Formula  Symmetry  System  Functional  κL [W m⁻¹ K⁻¹]  Isotopically pure lattice thermal conductivity [W m⁻¹ K⁻¹]  κ_lat (grain size 100 nm) [W m⁻¹ K⁻¹]  Lattice contribution to the thermal diffusivity [mm²/s]  Volumetric heat capacity at constant volume [MJ/(m³ K)]  Cv-weighted anharmonic phonon linewidth as % of frequency
BaCu(TeO3)2  C2/c  at 300 K  r²SCAN  1.8  1.8  1.5  0.99  1.86  2.9
LaGaTe2  P21/m  at 300 K  r2SCAN+rVV10  1.1  1.1  0.77  0.79  1.38  7.9